| Crystal | Symmetry | System | Theory | Remark | Result |
|---|---|---|---|---|---|
| MnCs3Cl7 | P4/mbm | - | r²SCAN+U+rVV10 | - | Curie temperature 14 K; mean field temperature 33 K; Curie Weiss temperature 33 K; magnon bandwidth 11 meV |
| BiTeSe | C2/m | - | r²SCAN and r²SCAN+rVV10 | - | static permittivity 47.8 |
| SrAlO(BO3) | Pccn | (010) surface, ending in O over Sr, O and B, from the bulk band edges | DFT (r2SCAN) | - | surface electron affinity 1.14 eV |
| BiSrSe3 | C2/m | - | r²SCAN+rVV10 shifted to the HSE06 gap | - | refractive index at long wavelengths 3.22; electronic permittivity 10.4; refractive index at 589 nm 4.37; birefringence at long wavelengths 0.499; birefringence at 589 nm 1.181; onset of direct absorption at 1 per μm 1.61 eV |
| ZnV2OTe2 | I-4m2 | - | r²SCAN+rVV10 | - | largest atomic moment 1.83 μB; magnetisation 0.00 T; lead of parallel spins over the best other order -224 meV per magnetic atom |
| NbTaSe5 | P4/nmm | - | DFT-PBEsol | - | density 5.560 g/cm³; mean distance to the nearest neighbour 2.381 Å; lattice constant a 8.896 Å; lattice constant c 5.047 Å; mean distance from the Se site to its first shell of neighbours 2.455 Å |
| NiCo3Hf2 | R-3m | - | DFT (r2SCAN) | - | mean interband ε2 from 800 to 2500 nm 46 |
| RuCo | Pmma | dilute Al impurity | DFT (r2SCAN) | it replaces Ru; with a chemical potential of 0.0 eV for the replaced atom | heat of solution from its element -1.10 eV |
| AlNi4(0 0 1) surface | Imma | 5.9 Å film | DFT (r2SCAN) | - | mean distance to the nearest neighbour 2.362 Å; distance between the film's outermost nuclei 4.615 Å; shortest distance between two atoms 2.308 Å |
| PuTl3Na3Br8 | R-3m | - | r²SCAN+U | - | sizes of spin moments (with spin-orbit coupling, Pu) 5.31 μB |
| ScAcO3 | Imma | - | DFT (r2SCAN) | - | mean Bader charge (Sc) 2.07 e; mean Bader charge (Ac) 2.25 e; mean Bader charge (O) -1.44 e |
| Ni4Ca2SiP3 | P4mm | - | DFT (r2SCAN) | - | unscreened plasma energy of free electrons 4.24 eV; least unscreened plasma energy over polarisations 4.03 eV; lowest plasmon 16.63 eV; sunlight absorbed by an opaque piece 48 %; daylight through a 10 nm film 42 %; width of hyperbolic range 0.00 eV |
| Mg3Zn5S5Se3 | P3m1 | - | DFT (LDA) | - | volume 21.0 Å³ per atom |
| NiYAs | P63/mmc | - | hybrid DFT (HSE06) | - | bulk modulus 117 GPa |
| MoTiMnO6 | P42nm | - | r²SCAN+U | - | electron density of states mass 1.1 m_e; effective density of conduction states at 300 K 2.8e+19 per cm³; distance to the next conduction band of its spin 0.29 eV; distance to the conduction bottom of the other spin 1.19 eV; hole mass 4.6 m_e; hole density of states mass 5.8 m_e |
| SiAsH | P3m1 | - | DFT (r2SCAN) | - | computed band gap 2.38 eV |
| CrTiSi3C5 | P3m1 | +1% biaxial strain in the (0001) plane | CHGNet 0.3.0 (machine-learned potential) | - | lowest optical phonon at the zone centre (negative if imaginary) 30.08 cm⁻¹ |
| Sc2RuCu2 | I4/mmm | - | DFT (r2SCAN) | - | shear modulus 59.9 GPa; Young's modulus 155 GPa; Poisson ratio 0.29; density 6.81 g/cm³; hydrostatic bulk modulus 125 GPa; universal anisotropy index 0.03 |
| HgCu2SiTe2Se2 | Fmm2 | - | r²SCAN+rVV10 | - | states at Fermi level with spin-orbit coupling 0.006 per eV per atom |
| ZrLa2N2Se2 | I4/mmm | - | DFT (r2SCAN) | - | mean electron mass 0.35 electron masses |
| Co7Nb2(0 0 1) surface | Fmmm | terminated by 2 Co, with Nb beneath | DFT (r2SCAN) | - | moment within spheres of topmost atoms (Co) 1.81 μB |
| C20H24CoN14O4 | P-1 | - | r²SCAN+rVV10 | - | elastic constant (C11) 33.9 GPa; elastic constant (C12) 16.1 GPa; elastic constant (C13) 23.7 GPa; elastic constant (C22) 20.8 GPa; elastic constant (C23) 18.4 GPa; elastic constant (C33) 40.4 GPa |
| Cs4H2BrCl | P2/m | - | r²SCAN+rVV10 | - | computed band gap 3.36 eV |
| Nb14MoGa | P4/mmm | - | DFT (r2SCAN) | - | field gradient Vzz (Mo) 1.46 ×10²¹ V/m²; field gradient's asymmetry (Mo) 0.00; quadrupole coupling size (Mo) 0.775 MHz; highest NQR line (Mo) 0.233 MHz; field gradient Vzz (Ga) 0.00 ×10²¹ V/m² |